First-principles data

[HSE06 + SOC] Ag2HgSnSeS3 (Cm): thermoelectric power of the undoped crystal at 600 K = -474 uV/K, thermoelectric power of the undoped crystal at 900 K = -317 uV/K
[HSE06 + SOC] TlBiTe2 (R-3m): intrinsic a-axis thermopower at room temperature = 36 uV/K, intrinsic a-axis thermopower at 600 K = 10 uV/K, intrinsic a-axis thermopower at 900 K = -2 uV/K, Sc (undoped, 300 K) = 119 uV/K, Sc (undoped, 600 K) = 11 uV/K, Sc (undoped, 900 K) = -6 uV/K
[HSE06 + SOC] Sb2TeSe2 (R3m, No. 160): intrinsic a-axis thermopower at room temperature = -105 uV/K, intrinsic a-axis thermopower at 600 K = -18 uV/K, Sc (undoped, 300 K) = 121 uV/K, Sc (undoped, 600 K) = 186 uV/K, Sc (undoped, 900 K) = 212 uV/K
[HSE06 + SOC] Ba7Bi4O (C2/m, No. 12): undoped Seebeck coefficient along the best-conducting direction at 600 K = -909 uV/K, undoped Seebeck coefficient along the best-conducting direction at 900 K = -644 uV/K, intrinsic S at T = 600 K along the principal axis with the second-largest σ = -423 uV/K, intrinsic S at T = 900 K along the principal axis with the second-largest σ = -331 uV/K, intrinsic thermopower along the third most conductive direction at 600 K = -667 uV/K, intrinsic thermopower along the third most conductive direction at 900 K = -468 uV/K
[HSE06 + SOC] ordered Bi2Te1.5Se1.5 (R3m, No. 160): thermoelectric power of the undoped crystal at room temperature = 25 uV/K
[r2SCAN + SOC] Ca4Sb2Te (I-42d): intrinsic a-axis thermopower at 900 K = 524 uV/K, Sc (undoped, 900 K) = 384 uV/K
[r2SCAN + SOC] LiYSe2 (R-3m, No. 166): intrinsic a-axis thermopower at 900 K = -540 uV/K, Sc (undoped, 900 K) = -57 uV/K
[HSE06 + SOC] B2 LiAg: thermoelectric power of the undoped crystal at room temperature = -2 uV/K, thermoelectric power of the undoped crystal at 600 K = -5 uV/K, thermoelectric power of the undoped crystal at 900 K = -8 uV/K
[r2SCAN + SOC] BaYAgTeSe2 (Cmcm): thermoelectric power of the undoped crystal at 600 K = 100 uV/K, thermoelectric power of the undoped crystal at 900 K = 17 uV/K
[r2SCAN + SOC] Ba2CaIn2O6 (I4/mmm, No. 139): intrinsic a-axis thermopower at 900 K = -374 uV/K, Sc (undoped, 900 K) = -915 uV/K
[HSE06 + SOC] Th2Re2Si2C (C2/m, No. 12): undoped Seebeck coefficient along the best-conducting direction at room temperature = -26 uV/K, undoped Seebeck coefficient along the best-conducting direction at 600 K = -26 uV/K, undoped Seebeck coefficient along the best-conducting direction at 900 K = -23 uV/K, intrinsic S at room temperature along the principal axis with the second-largest σ = -30 uV/K, intrinsic S at T = 600 K along the principal axis with the second-largest σ = -50 uV/K, intrinsic S at T = 900 K along the principal axis with the second-largest σ = -61 uV/K
[r2SCAN + SOC] LaCuSe2 (P21/c, No. 14): undoped Seebeck coefficient along the best-conducting direction at 600 K = 225 uV/K, undoped Seebeck coefficient along the best-conducting direction at 900 K = 159 uV/K, intrinsic S at T = 600 K along the principal axis with the second-largest σ = -585 uV/K, intrinsic S at T = 900 K along the principal axis with the second-largest σ = -368 uV/K, intrinsic thermopower along the third most conductive direction at 600 K = 302 uV/K, intrinsic thermopower along the third most conductive direction at 900 K = 106 uV/K